Computed values

NiPt2 (space group Immm) by r2SCAN meta-GGA -> interband ε2 (0.5 eV) 96, interband ε2 (0.75 eV) 58, interband ε2 (1 eV) 45, interband ε2 (1.25 eV) 39, interband ε2 (1.5 eV) 32, interband ε2 (2 eV) 24
monoclinic CaZnAs (space group C2/m, no. 12) by r2SCAN with spin–orbit coupling (remark: The undoped crystal's own electrons and holes change the coefficient by 10 μV/K or more up to 10¹⁸ per cm³ at 600 K and up to 10¹⁹ at 900 K, and the second set's often at heavier doping and lower temperature too. Those values hang on the gap, and on giving electrons and holes the same relaxation time. r2SCAN usually makes a gap too narrow. HSE06 gives these bands a gap of 0.77 eV) -> undoped conductivity over relaxation time (third, 300 K) 5.1e-06 ×10¹⁸ per Ω m s, undoped conductivity over relaxation time (third, 600 K) 0.0061 ×10¹⁸ per Ω m s, undoped conductivity over relaxation time (third, 900 K) 0.10 ×10¹⁸ per Ω m s